Sr2NCl (R-3m), holes
functional: HSE06 + SOC
remark: The holes are so heavy that they may hop rather than move in bands, which the calculation assumes
S at carrier concentration 1e+18 cm⁻³ and T = 900 K: 966 μV/K
S at carrier concentration 1e+19 cm⁻³ and T = 900 K: 768 μV/K
S at carrier concentration 1e+20 cm⁻³ and T = 900 K: 570 μV/K
S at carrier concentration 1e+21 cm⁻³ and T = 900 K: 371 μV/K

monoclinic Ca2P2S6 (P2_1/c), holes
functional: HSE06 + SOC
S at carrier concentration 1e+18 cm⁻³ and T = 900 K: 792 μV/K
S at carrier concentration 1e+19 cm⁻³ and T = 900 K: 593 μV/K
S at carrier concentration 1e+20 cm⁻³ and T = 900 K: 395 μV/K
S at carrier concentration 1e+21 cm⁻³ and T = 900 K: 196 μV/K

monoclinic AgBi2ClSe3 (P2_1/m), conduction electrons
functional: HSE06 + SOC
S at carrier concentration 1e+18 cm⁻³ and T = 900 K: -196 μV/K
S at carrier concentration 1e+19 cm⁻³ and T = 900 K: -401 μV/K
S at carrier concentration 1e+20 cm⁻³ and T = 900 K: -233 μV/K
S at carrier concentration 1e+21 cm⁻³ and T = 900 K: -80 μV/K

cubic Ba2O6TeZn (Fm-3m), conduction electrons
functional: HSE06 + SOC
S at carrier concentration 1e+18 cm⁻³ and T = 900 K: -460 μV/K
S at carrier concentration 1e+19 cm⁻³ and T = 900 K: -266 μV/K
S at carrier concentration 1e+20 cm⁻³ and T = 900 K: -102 μV/K

Y2ZnO4 (C2/m), holes
functional: r2SCAN + SOC
S at carrier concentration 1e+18 cm⁻³ and T = 900 K: 760 μV/K
S at carrier concentration 1e+19 cm⁻³ and T = 900 K: 562 μV/K
S at carrier concentration 1e+20 cm⁻³ and T = 900 K: 366 μV/K
S at carrier concentration 1e+21 cm⁻³ and T = 900 K: 185 μV/K

orthorhombic BCoMo (Pnma), conduction electrons
functional: HSE06 + SOC
S at carrier concentration 1e+18 cm⁻³ and T = 900 K: 8 μV/K
S at carrier concentration 1e+19 cm⁻³ and T = 900 K: 8 μV/K
S at carrier concentration 1e+20 cm⁻³ and T = 900 K: 7 μV/K
S at carrier concentration 1e+21 cm⁻³ and T = 900 K: -4 μV/K

Na2Sn(OH)6 (R-3), holes
functional: HSE06 + SOC
remark: The holes are so heavy that they may hop rather than move in bands, which the calculation assumes
S at carrier concentration 1e+18 cm⁻³ and T = 900 K: 876 μV/K
S at carrier concentration 1e+19 cm⁻³ and T = 900 K: 678 μV/K
S at carrier concentration 1e+20 cm⁻³ and T = 900 K: 480 μV/K
S at carrier concentration 1e+21 cm⁻³ and T = 900 K: 282 μV/K

orthorhombic O4SeSiY2 (Pbcm), holes
functional: HSE06 + SOC
S at carrier concentration 1e+18 cm⁻³ and T = 900 K: 742 μV/K
S at carrier concentration 1e+19 cm⁻³ and T = 900 K: 543 μV/K
S at carrier concentration 1e+20 cm⁻³ and T = 900 K: 344 μV/K
S at carrier concentration 1e+21 cm⁻³ and T = 900 K: 139 μV/K

Pb4TiO6 (Cc), holes
functional: HSE06 + SOC
S at carrier concentration 1e+18 cm⁻³ and T = 900 K: 749 μV/K
S at carrier concentration 1e+19 cm⁻³ and T = 900 K: 550 μV/K
S at carrier concentration 1e+20 cm⁻³ and T = 900 K: 352 μV/K
S at carrier concentration 1e+21 cm⁻³ and T = 900 K: 152 μV/K

CdGaSbTe (R3m), electrons
functional: r2SCAN + SOC
remark: The undoped crystal's own electrons and holes change the coefficient by 10 μV/K or more up to 10¹⁸ per cm³ at 600 K and up to 10¹⁸ at 900 K, and the second set's often at heavier doping and lower temperature too. Those values hang on the gap, and on giving electrons and holes the same relaxation time. r2SCAN usually makes a gap too narrow. HSE06 gives these bands a gap of 0.41 eV
S at carrier concentration 1e+18 cm⁻³ and T = 900 K: -122 μV/K
S at carrier concentration 1e+19 cm⁻³ and T = 900 K: -143 μV/K

Mg4ZnSe5 (R3m), electrons
functional: r2SCAN + SOC
S at carrier concentration 1e+18 cm⁻³ and T = 900 K: -444 μV/K
S at carrier concentration 1e+19 cm⁻³ and T = 900 K: -251 μV/K
S at carrier concentration 1e+20 cm⁻³ and T = 900 K: -84 μV/K

monoclinic BaC2F6O6S2 (C2/c), holes
functional: r2SCAN + SOC
remark: The holes are so heavy that they may hop rather than move in bands, which the calculation assumes
S at carrier concentration 1e+18 cm⁻³ and T = 900 K: 824 μV/K
S at carrier concentration 1e+19 cm⁻³ and T = 900 K: 626 μV/K
S at carrier concentration 1e+20 cm⁻³ and T = 900 K: 427 μV/K
S at carrier concentration 1e+21 cm⁻³ and T = 900 K: 226 μV/K

orthorhombic Ba3O7Sr4 (Immm), conduction electrons
functional: r2SCAN + SOC
S at carrier concentration 1e+18 cm⁻³ and T = 900 K: -652 μV/K
S at carrier concentration 1e+19 cm⁻³ and T = 900 K: -454 μV/K
S at carrier concentration 1e+20 cm⁻³ and T = 900 K: -260 μV/K
S at carrier concentration 1e+21 cm⁻³ and T = 900 K: -98 μV/K

tetragonal BrF4K (I4/mcm), holes
functional: HSE06 + SOC
remark: The holes are so heavy that they may hop rather than move in bands, which the calculation assumes
S at carrier concentration 1e+18 cm⁻³ and T = 900 K: 852 μV/K
S at carrier concentration 1e+19 cm⁻³ and T = 900 K: 653 μV/K
S at carrier concentration 1e+20 cm⁻³ and T = 900 K: 454 μV/K
S at carrier concentration 1e+21 cm⁻³ and T = 900 K: 252 μV/K

BeCdSn2P4 (I-4), holes
functional: HSE06 + SOC
S at carrier concentration 1e+18 cm⁻³ and T = 900 K: 656 μV/K
S at carrier concentration 1e+19 cm⁻³ and T = 900 K: 459 μV/K
S at carrier concentration 1e+20 cm⁻³ and T = 900 K: 270 μV/K
S at carrier concentration 1e+21 cm⁻³ and T = 900 K: 120 μV/K

tetragonal GeHf3O8 (I-42m), holes
functional: HSE06 + SOC
S at carrier concentration 1e+18 cm⁻³ and T = 900 K: 850 μV/K
S at carrier concentration 1e+19 cm⁻³ and T = 900 K: 652 μV/K
S at carrier concentration 1e+20 cm⁻³ and T = 900 K: 454 μV/K
S at carrier concentration 1e+21 cm⁻³ and T = 900 K: 259 μV/K

barite-type BaO4Se, conduction electrons
functional: r2SCAN + SOC
S at carrier concentration 1e+18 cm⁻³ and T = 900 K: -566 μV/K
S at carrier concentration 1e+19 cm⁻³ and T = 900 K: -369 μV/K
S at carrier concentration 1e+20 cm⁻³ and T = 900 K: -183 μV/K
S at carrier concentration 1e+21 cm⁻³ and T = 900 K: -57 μV/K

Al2SbP (I-42d), holes
functional: r2SCAN + SOC
S at carrier concentration 1e+18 cm⁻³ and T = 900 K: 696 μV/K
S at carrier concentration 1e+19 cm⁻³ and T = 900 K: 499 μV/K
S at carrier concentration 1e+20 cm⁻³ and T = 900 K: 308 μV/K
S at carrier concentration 1e+21 cm⁻³ and T = 900 K: 142 μV/K

monoclinic O4Se4TiY4 (C2/m), conduction electrons
functional: r2SCAN + SOC
remark: The undoped crystal's own electrons and holes change the coefficient by 10 μV/K or more up to 10¹⁸ per cm³ at 600 K and up to 10¹⁹ at 900 K, and the second set's often at heavier doping and lower temperature too. Those values hang on the gap, and on giving electrons and holes the same relaxation time. r2SCAN usually makes a gap too narrow. HSE06 gives these bands a gap of 1.18 eV
S at carrier concentration 1e+18 cm⁻³ and T = 900 K: -168 μV/K
S at carrier concentration 1e+19 cm⁻³ and T = 900 K: -295 μV/K
S at carrier concentration 1e+20 cm⁻³ and T = 900 K: -248 μV/K
S at carrier concentration 1e+21 cm⁻³ and T = 900 K: -40 μV/K

tetragonal GeS4Si (I-4), conduction electrons
functional: HSE06 + SOC
S at carrier concentration 1e+18 cm⁻³ and T = 900 K: -664 μV/K
S at carrier concentration 1e+19 cm⁻³ and T = 900 K: -466 μV/K
S at carrier concentration 1e+20 cm⁻³ and T = 900 K: -274 μV/K
S at carrier concentration 1e+21 cm⁻³ and T = 900 K: -121 μV/K

monoclinic Ba2F6OSn (Cc), conduction electrons
functional: HSE06 + SOC
S at carrier concentration 1e+18 cm⁻³ and T = 900 K: -587 μV/K
S at carrier concentration 1e+19 cm⁻³ and T = 900 K: -390 μV/K
S at carrier concentration 1e+20 cm⁻³ and T = 900 K: -202 μV/K
S at carrier concentration 1e+21 cm⁻³ and T = 900 K: -67 μV/K

cubic IrPTe (P2_13), conduction electrons
functional: HSE06 + SOC
S at carrier concentration 1e+18 cm⁻³ and T = 900 K: -592 μV/K
S at carrier concentration 1e+19 cm⁻³ and T = 900 K: -396 μV/K
S at carrier concentration 1e+20 cm⁻³ and T = 900 K: -210 μV/K
S at carrier concentration 1e+21 cm⁻³ and T = 900 K: -92 μV/K

tetragonal Be4SeTe3 (P-4m2), conduction electrons
functional: r2SCAN + SOC
S at carrier concentration 1e+18 cm⁻³ and T = 900 K: -608 μV/K
S at carrier concentration 1e+19 cm⁻³ and T = 900 K: -412 μV/K
S at carrier concentration 1e+20 cm⁻³ and T = 900 K: -228 μV/K
S at carrier concentration 1e+21 cm⁻³ and T = 900 K: -91 μV/K

trigonal Ba3Ge2O8Sr (P-3m1), holes
functional: r2SCAN + SOC
remark: The holes are so heavy that they may hop rather than move in bands, which the calculation assumes
S at carrier concentration 1e+18 cm⁻³ and T = 900 K: 906 μV/K
S at carrier concentration 1e+19 cm⁻³ and T = 900 K: 708 μV/K
S at carrier concentration 1e+20 cm⁻³ and T = 900 K: 510 μV/K
S at carrier concentration 1e+21 cm⁻³ and T = 900 K: 314 μV/K

trigonal Ag2Ba3P4Zn2 (P-3m1), conduction electrons
functional: r2SCAN + SOC
remark: The undoped crystal's own electrons and holes change the coefficient by 10 μV/K or more up to 10²⁰ per cm³ at 300 K, up to 10²⁰ at 600 K and up to 10²⁰ at 900 K, and the second set's often at heavier doping and lower temperature too. Those values, of which some even have their sign reversed, hang on the overlap, and on giving electrons and holes the same relaxation time. r2SCAN can close a real gap
S at carrier concentration 1e+21 cm⁻³ and T = 900 K: -94 μV/K

sulvanite-type Cu3Te4V (P-43m), holes
functional: r2SCAN + SOC
remark: The undoped crystal's own electrons and holes change the coefficient by 10 μV/K or more up to 10¹⁸ per cm³ at 600 K and up to 10¹⁹ at 900 K, and the second set's often at heavier doping and lower temperature too. Those values hang on the gap, and on giving electrons and holes the same relaxation time. r2SCAN usually makes a gap too narrow. HSE06 gives these bands a gap of 1.00 eV
S at carrier concentration 1e+18 cm⁻³ and T = 900 K: 293 μV/K
S at carrier concentration 1e+19 cm⁻³ and T = 900 K: 348 μV/K
S at carrier concentration 1e+20 cm⁻³ and T = 900 K: 251 μV/K
S at carrier concentration 1e+21 cm⁻³ and T = 900 K: 107 μV/K

monoclinic AlCuO8S2 (C2/m), holes
functional: r2SCAN + SOC
remark: The holes are so heavy that they may hop rather than move in bands, which the calculation assumes
S at carrier concentration 1e+18 cm⁻³ and T = 900 K: 825 μV/K
S at carrier concentration 1e+19 cm⁻³ and T = 900 K: 626 μV/K
S at carrier concentration 1e+20 cm⁻³ and T = 900 K: 428 μV/K
S at carrier concentration 1e+21 cm⁻³ and T = 900 K: 224 μV/K

rhombohedral Se3TeZn4 (R3m), holes
functional: r2SCAN + SOC
remark: The undoped crystal's own electrons and holes change the coefficient by 10 μV/K or more up to 10¹⁸ per cm³ at 900 K, and the second set's often at heavier doping and lower temperature too. Those values hang on the gap, and on giving electrons and holes the same relaxation time. r2SCAN usually makes a gap too narrow. HSE06 gives these bands a gap of 1.24 eV
S at carrier concentration 1e+18 cm⁻³ and T = 900 K: 456 μV/K
S at carrier concentration 1e+19 cm⁻³ and T = 900 K: 321 μV/K
S at carrier concentration 1e+20 cm⁻³ and T = 900 K: 135 μV/K

K2AgNbS4 (Fddd), electrons
functional: HSE06 + SOC
S at carrier concentration 1e+18 cm⁻³ and T = 900 K: -776 μV/K
S at carrier concentration 1e+19 cm⁻³ and T = 900 K: -578 μV/K
S at carrier concentration 1e+20 cm⁻³ and T = 900 K: -379 μV/K
S at carrier concentration 1e+21 cm⁻³ and T = 900 K: -180 μV/K

tetragonal HgS2Zn (P-4m2), conduction electrons
functional: r2SCAN + SOC
S at carrier concentration 1e+18 cm⁻³ and T = 900 K: -370 μV/K
S at carrier concentration 1e+19 cm⁻³ and T = 900 K: -191 μV/K
S at carrier concentration 1e+20 cm⁻³ and T = 900 K: -69 μV/K

Ge3Sb4O12 (I-43d), holes
functional: r2SCAN + SOC
S at carrier concentration 1e+18 cm⁻³ and T = 900 K: 774 μV/K
S at carrier concentration 1e+19 cm⁻³ and T = 900 K: 576 μV/K
S at carrier concentration 1e+20 cm⁻³ and T = 900 K: 377 μV/K
S at carrier concentration 1e+21 cm⁻³ and T = 900 K: 179 μV/K

rhombohedral CdF6Pd (R-3), conduction electrons
functional: HSE06 + SOC
S at carrier concentration 1e+18 cm⁻³ and T = 900 K: -840 μV/K
S at carrier concentration 1e+19 cm⁻³ and T = 900 K: -642 μV/K
S at carrier concentration 1e+20 cm⁻³ and T = 900 K: -443 μV/K
S at carrier concentration 1e+21 cm⁻³ and T = 900 K: -245 μV/K